Calculated properties

Within WC, Sn4CoNi (space group No. 97) is found to have a DOS within ~0.2 eV of EF of 0.460 states/eV per atom.